r²SCAN+rVV10 predicts that a film of CuMnAs(001) (P4/nmm) on BaO<sub>2</sub>(001) (I4/mmm) has a shortest distance across of 2.02 Å and an interface dipole of -0.15 eV.